Computed values

DFT (r2SCAN) gives trigonal Eu1 I1 O6 Zn1 (space group P312) a valence band edge splitting ΔE$_v$ between spin channels of 0.19 eV and an absolute difference between majority- and minority-spin CBM energies of 2.68 eV.
r2SCAN+U predicts that orthorhombic K$_2$Co$_3$(SO$_4$)$_3$(OH)$_2$·2H$_2$O (space group Cmc2$_1$) has a valence band edge splitting ΔE$_v$ between spin channels of 0.02 eV and an absolute difference between majority- and minority-spin CBM energies of 0.09 eV.
DFT (r2SCAN) gives orthorhombic europic fluoride (EuF$_3$) (space group Pnma) a valence band edge splitting ΔE$_v$ between spin channels of 1.13 eV and an absolute difference between majority- and minority-spin CBM energies of 3.74 eV.
r2SCAN+U predicts that orthorhombic strontium copper zinc fluoride SrCuZn$_2$F$_8$ (space group Cmmm) has a valence band edge splitting ΔE$_v$ between spin channels of 0.40 eV and an absolute difference between majority- and minority-spin CBM energies of 1.69 eV.
r2SCAN+U predicts that orthorhombic yttrium manganese gallium oxide YMnGaO$_5$ (space group Pbam) has a valence band edge splitting ΔE$_v$ between spin channels of 0.06 eV and an absolute difference between majority- and minority-spin CBM energies of 0.41 eV.
r2SCAN+U predicts that RbAlCrF6 (space group Imma) has a valence band edge splitting ΔE$_v$ between spin channels of 4.78 eV and an absolute difference between majority- and minority-spin CBM energies of 1.04 eV.
DFT (r2SCAN) predicts that monoclinic H7 K4 O18 P4 Ru2 (space group P2$_1$/c) has a valence band edge splitting ΔE$_v$ between spin channels of 0.62 eV and an absolute difference between majority- and minority-spin CBM energies of 1.53 eV.
r2SCAN+U predicts that triclinic bismuth cobalt iron oxide Bi$_4$CoFe$_3$O$_{12}$ (space group P1) has a valence band edge splitting ΔE$_v$ between spin channels of 0.07 eV and an absolute difference between majority- and minority-spin CBM energies of 0.93 eV.
r2SCAN+U predicts that cubic lithium nickel manganese oxide Li$_2$NiMn$_3$O$_8$ (space group P4$_3$32) has a valence band edge splitting ΔE$_v$ between spin channels of 0.50 eV and an absolute difference between majority- and minority-spin CBM energies of 0.68 eV.
DFT (r2SCAN) predicts that monoclinic lanthanum cadmium rhodium oxide La$_2$CdRhO$_6$ (space group P2$_1$/c) has a valence band edge splitting ΔE$_v$ between spin channels of 0.24 eV and an absolute difference between majority- and minority-spin CBM energies of 1.67 eV.
r2SCAN+U+rVV10 gives trigonal thallium manganese iodide Tl$_6$MnI$_8$ (space group P$\bar{3}$1m) a valence band edge splitting ΔE$_v$ between spin channels of 0.16 eV and an absolute difference between majority- and minority-spin CBM energies of 0.21 eV.
r2SCAN+rVV10 gives K3NaNp3Se8 (space group R-3m) a valence band edge splitting ΔE$_v$ between spin channels of 0.17 eV and an absolute difference between majority- and minority-spin CBM energies of 0.00 eV.
r2SCAN+U predicts that monoclinic yttrium chromium fluoride YCrF$_5$ (space group P2$_1$/c) has a valence band edge splitting ΔE$_v$ between spin channels of 4.11 eV and an absolute difference between majority- and minority-spin CBM energies of 0.18 eV.
r2SCAN+U predicts that monoclinic potassium thallium plutonium chloride KTlPuCl$_6$ (space group Cc) has a valence band edge splitting ΔE$_v$ between spin channels of 0.22 eV and an absolute difference between majority- and minority-spin CBM energies of 1.07 eV.
r2SCAN+U gives trigonal actinium neptunium hafnium oxide AcNpHfO$_6$ (space group P$\bar{3}$1c) a valence band edge splitting ΔE$_v$ between spin channels of 1.33 eV and an absolute difference between majority- and minority-spin CBM energies of 0.59 eV.
r2SCAN+U predicts that MgV2O2(PO4)2 (space group P1) has a valence band edge splitting ΔE$_v$ between spin channels of 1.33 eV and an absolute difference between majority- and minority-spin CBM energies of 0.83 eV.
r2SCAN+U+rVV10 predicts that monoclinic VO(H$_2$PO$_2$)$_2$·H$_2$O (space group C2/c) has a valence band edge splitting ΔE$_v$ between spin channels of 1.54 eV and an absolute difference between majority- and minority-spin CBM energies of 0.75 eV.
r2SCAN+U gives orthorhombic strontium plutonium oxide Sr$_5$Pu$_3$O$_{12}$ (space group Amm2) a valence band edge splitting ΔE$_v$ between spin channels of 1.74 eV and an absolute difference between majority- and minority-spin CBM energies of 0.75 eV.
r2SCAN+U gives tetragonal cobalt iron rhodium oxide CoFeRhO$_4$ (space group P4$_1$22) a valence band edge splitting ΔE$_v$ between spin channels of 0.30 eV and an absolute difference between majority- and minority-spin CBM energies of 0.25 eV.
r2SCAN+U predicts that RbBaPuBr6 (space group P-31c) has a valence band edge splitting ΔE$_v$ between spin channels of 1.13 eV and an absolute difference between majority- and minority-spin CBM energies of 1.70 eV.